Computed values

HSE gives In6Sn8S19 (space group P1) a computed least direct gap of 1.00 eV, a computed band gap with spin-orbit coupling of 0.95 eV and a computed least direct gap with spin-orbit coupling of 1.00 eV. r2SCAN+U gives Pb<sub>8</sub>MnSi<sub>6</sub>O<sub>21</sub> (space group R-3c, #167) (at a temperature of 300 K) a lattice thermal conductivity of 0.72 W/(m K), an isotopically pure lattice thermal conductivity of 0.72 W/(m K), a lattice thermal conductivity in 100 nm grains of 0.69 W/(m K), a lattice thermal diffusivity of 0.35 mm²/s, an isochoric heat capacity of 2.04 MJ/(m³ K) and a heat capacity weighted anharmonic linewidth percent of frequency of 6.8. r²SCAN gives Ca2Mg12Al7 (space group P-3) an interband ε2 (3 eV) of 8.7 and an interband ε2 (5 eV) of 1.7. r2SCAN+rVV10 predicts that Sr<sub>3</sub>NdO<sub>4</sub> (space group Pm-3m, #221) has a bulk modulus of 112 GPa. r²SCAN gives the Mössbauer signal from 193Ir nuclei in KSrIrH<sub>6</sub> (space group F-43m, #216) an isomer shift against Ir metal (Ir) of 0.35 mm/s and a quadrupole splitting (Ir) of 0.00 mm/s. r2SCAN+U+rVV10 predicts that PbMn<sub>3</sub>Br<sub>8</sub> (space group R-3m, #166) has a formation energy of -1.2 eV per atom. r²SCAN gives In<sub>2</sub>Ta<sub>2</sub>NbSe<sub>6</sub> (space group R32, #155) a computed band gap of 0.0 eV. r²SCAN predicts that K<sub>3</sub>Cu<sub>2</sub>O<sub>4</sub> (space group Cmcm, #63) has an elastic constant (C11) of 106 GPa, an elastic constant (C12) of 23.3 GPa, an elastic constant (C13) of 17.7 GPa, an elastic constant (C22) of 63.2 GPa, an elastic constant (C23) of 27.0 GPa and an elastic constant (C33) of 114 GPa. Boltzmann equation in r2SCAN, with S's mass set to 79 predicts that rock-salt MgS (space group Fm-3m, #225) (temperature: 300, mass of: S, mass: 79.0) has a mean lattice thermal conductivity at 300 K by the Boltzmann equation in r2SCAN, with one element's mass changed of 15.97 W/(m K), a lattice thermal conductivity in its best direction at 300 K by the Boltzmann equation in r2SCAN, with one element's mass changed of 15.97 W/(m K), a lattice thermal conductivity in its worst direction at 300 K by the Boltzmann equation in r2SCAN, with one element's mass changed of 15.97 W/(m K), a ratio of the best direction's lattice thermal conductivity to the worst's at 300 K by the Boltzmann equation in r2SCAN, with one element's mass changed of 1.00, a mean lattice thermal conductivity with one isotope of each element at 300 K by the Boltzmann equation in r2SCAN, with one element's mass changed of 16.37 W/(m K) and a mean width of the phonons, as a share of their frequency, at 300 K by the Boltzmann equation in r2SCAN, with one element's mass changed of 2.45 %. r2SCAN with HSE06 band edges gives a silicon vacancy defect in HP2-SiS<sub>2</sub> (at (0.06, 0.14, 0.34), Wyckoff 4e, for the growth condition that minimizes the defect's E<sub>f</sub>) a formation energy with Fermi level in mid gap of 2.02 eV. r²SCAN gives ScNiSb (space group P63/mmc) a unscreened plasma energy of free electrons of 3.28 eV, a least unscreened plasma energy over polarisations of 3.05 eV, a lowest plasmon of 16.13 eV, a sunlight absorbed by an opaque piece of 51 %, a daylight through a 10 nm film of 31 % and a width of hyperbolic range of 0.00 eV. r2SCAN+D4 predicts that HgAs<sub>2</sub> (space group C2/m, #12) has a density of 7.87 g/cm³, an energy above competing phases of 5 meV/atom and a states at Fermi level of 0.16 per eV per atom. r²SCAN predicts that BaAg<sub>2</sub>Ge<sub>2</sub> (space group I4/mmm, #139) has a superconducting temperature at other mu star (0.10) of 0.43 K and a superconducting temperature at other mu star (0.16) of 0.00 K. r2SCAN with HSE06 band edges predicts that antisite magnesium on the germanium sublattice in MgGeN<sub>2</sub> (space group I-42d, #122) (remark: further charges may be stable) has an emission width at 300 K (electron capture at charge -1) of 0.50 eV. r²SCAN gives the (110) PrNiSn3 surface (space group Cmmm) (spin polarization neglected) a work function of 4.2 eV. r2SCAN+rVV10 gives EuIn<sub>2</sub>P<sub>2</sub>(10-10) surface (space group P6<sub>3</sub>/mmc, #194) (terminated by In (out of InP), with P (out of InP) and Eu beneath) an outer atoms move out from slab middle (In) of -0.55 Å. r2SCAN+rVV10 gives Cs<sub>3</sub>Ca<sub>2</sub>At<sub>2</sub>Cl<sub>5</sub> (space group I4/mmm, #139) a nearest neighbours (Ca–Cl) of 2.69 Å, a nearest neighbours (Ca–At) of 3.21 Å and a nearest neighbours (Cs–Cl) of 3.67 Å. r²SCAN predicts that ZnGaON(010) surface (space group Pmc2<sub>1</sub>, #26) (O-terminated, with Ga beneath) has an outer atoms move out from slab middle (O) of -0.09 Å. r2SCAN+U predicts that Mn<sub>2</sub>NbV<sub>3</sub>O<sub>12</sub> (space group Pm, #6) has an electron mass (along b) of 2.6 m_e, an electron mass (at 15° from the normal to the ab plane) of 4.8 m_e and an electron mass (at 15° from a) of 28 m_e. r²SCAN gives Mg5Rh2Au (space group Pbam) a wavelength (dip in reflectance) of 480 nm and a reflectance (dip in reflectance) of 51 %. r2SCAN+rVV10 predicts that SbP2 (space group C2/m) has a volume of 24 Å³ per atom. r2SCAN with HSE06 band edges predicts that the niobium self-interstitial in CuNbS<sub>3</sub> (space group Pnma, #62) (remark: further charges may be stable) has a unpaired electrons (charge +5) of 0.00, a unpaired electrons (charge +4) of 1 and a unpaired electrons (charge +3) of 2. RPA+ on r2SCAN's orbitals predicts that Al<sub>i</sub> migration in polar orthorhombic HfO<sub>2</sub> (q = +3) (remark: 1 of the search's elastic bands or relaxations gave no result, which could hide a lower path; this method missed its lab check) has a migration barrier (along [0 0 1]) of 2.11 eV. r2SCAN+U+rVV10 gives Cs<sub>2</sub>Cu<sub>2</sub>MnCl<sub>6</sub> (space group C2/m, #12) a largest spin moment within a sphere of 4.47 μB. r2SCAN with HSE06 band edges gives arsenic replacing gallium in beta-Ga<sub>2</sub>O<sub>3</sub> (4i, frac. coords. 0.34 0 0.19, growth conditions minimizing the defect's E<sub>form</sub>) (remark: further charges may be stable) a formation energy with Fermi level at valence band top (charge +2) of -3.97 eV, a formation energy with Fermi level at valence band top (charge +1) of -0.94 eV and a formation energy with Fermi level at valence band top (charge 0) of 1.76 eV. r²SCAN predicts that SrCaSi<sub>3</sub> (space group Cmcm, #63) has an interband ε2 (3 eV) of 13 and an interband ε2 (5 eV) of 7.7. HSE06 with spin–orbit coupling gives holes in Ba<sub>3</sub>Ir<sub>2</sub>H<sub>12</sub> (space group P-3m1, #164) (remark: The holes are so heavy that they may hop rather than move in bands, which the calculation assumes) a Seebeck coefficient at 300 K (doping 1e+18 per cm³) of 795 μV/K, a Seebeck coefficient at 300 K (doping 1e+19 per cm³) of 597 μV/K, a Seebeck coefficient at 300 K (doping 1e+20 per cm³) of 399 μV/K and a Seebeck coefficient at 300 K (doping 1e+21 per cm³) of 209 μV/K. r2SCAN+U predicts that SnVO(PO4) (space group P-1) (at 300 K) has a median free path (heat carriers) of 12 nm, a median speed (heat carriers) of 2.5 km/s and a median lifetime (heat carriers) of 4.3 ps. DD-RSH-CAM gives the bismuth self-interstitial in Bi<sub>2</sub>Mg<sub>4</sub>O<sub>9</sub> (space group P-3c1, #165) (remark: further charges may be stable) a transition level above valence band (+4/+3) of 1.39 eV, a transition level below conduction band (+4/+3) of 2.61 eV, a transition level above valence band (+3/+2) of 2.50 eV and a transition level below conduction band (+3/+2) of 1.51 eV. r²SCAN predicts that Sr<sub>2</sub>RhO<sub>3</sub> (space group Immm, #71) has a nearest neighbours (Rh–O) of 1.92 Å and a nearest neighbours (Sr–O) of 2.47 Å. r²SCAN predicts that La3Mg3Ir2Pd (space group P-62m) has a states at the Fermi level per eV per atom of its element (La 5d) of 0.92, a states at the Fermi level per eV per atom of its element (La 4f) of 0.085, a states at the Fermi level per eV per atom of its element (Ir 5d) of 0.29 and a states at the Fermi level per eV per atom of its element (Pd 4d) of 0.11. r2SCAN+U predicts that BaV(PO<sub>4</sub>)<sub>2</sub> (space group C2/m, #12) has a Neel temperature of 2.0 K, a mean field temperature of 11 K and a Curie Weiss temperature of -8.0 K.